First-principles data

Calculations on Fr$_{3}$Ca$_{2}$H$_{7}$ [I4/mmm] with r²SCAN yield a shear modulus of 12.4 GPa, a Young's modulus of 30.5 GPa, a Poisson ratio of 0.23, a density of 4.65 g/cm³, a hydrostatic bulk modulus of 18.5 GPa and a universal anisotropy index of 0.52.
Calculations on TiCuSn [P63mc] with r2SCAN+rVV10 yield a shear modulus of 58 GPa and a Young's modulus of 147 GPa.
With r²SCAN, we obtain for Mn$_{2}$Pd$_{2}$Au$_{3}$ [C2/m] a shear modulus of 46.9 GPa, a Young's modulus of 127 GPa, a Poisson ratio of 0.35, a density of 13.5 g/cm³, a hydrostatic bulk modulus of 145 GPa and a universal anisotropy index of 0.79.
With PBEsol, we obtain for HgZr$_{4}$N$_{3}$ [P6$_{3}$/mmc] a shear modulus of 97 GPa and a Young's modulus of 249 GPa.
Calculations on B2 TaW with r²SCAN yield a shear modulus of 71.9 GPa and a Young's modulus of 197 GPa.
With r²SCAN, we obtain for Ba$_{2}$(OH)$_{2}$BrCl [P3m1] a shear modulus of 10.9 GPa, a Young's modulus of 29.3 GPa, a Poisson ratio of 0.34, a density of 3.84 g/cm³, a hydrostatic bulk modulus of 31.4 GPa and a universal anisotropy index of 1.2.
Calculations on Na$_{2}$C$_{2}$O$_{4}$N$_{8}$·3H$_{2}$O [C2] with r²SCAN yield a shear modulus of 9.4 GPa, a Young's modulus of 25.0 GPa, a Poisson ratio of 0.33, a density of 1.93 g/cm³, a hydrostatic bulk modulus of 21.8 GPa and a universal anisotropy index of 3.4.
With r2SCAN+rVV10, we obtain for CaIn$_{2}$P$_{2}$ [R-3m] a shear modulus of 39.3 GPa, a Young's modulus of 97.3 GPa, a Poisson ratio of 0.24, a density of 4.49 g/cm³, a hydrostatic bulk modulus of 62.0 GPa and a universal anisotropy index of 0.49.
With r²SCAN, we obtain for Hg$_{2}$Cd [I4/mmm] a shear modulus of 9 GPa and a Young's modulus of 25 GPa.
With r²SCAN, we obtain for MgNb$_{2}$Ni$_{9}$ [P4/mmm] a shear modulus of 97.0 GPa, a Young's modulus of 250 GPa, a Poisson ratio of 0.29, a density of 8.57 g/cm³, a hydrostatic bulk modulus of 197 GPa and a universal anisotropy index of 0.42.
With r²SCAN, we obtain for Ni$_{2}$IrSb$_{6}$ [P-31m] a shear modulus of 70.2 GPa, a Young's modulus of 173 GPa, a Poisson ratio of 0.23, a density of 8.90 g/cm³, a hydrostatic bulk modulus of 106 GPa and a universal anisotropy index of 0.42.
With r²SCAN, we obtain for ScNiIrIn [F-43m] a shear modulus of 27.6 GPa, a Young's modulus of 78.4 GPa, a Poisson ratio of 0.42, a density of 10.6 g/cm³, a hydrostatic bulk modulus of 160 GPa and a universal anisotropy index of 68.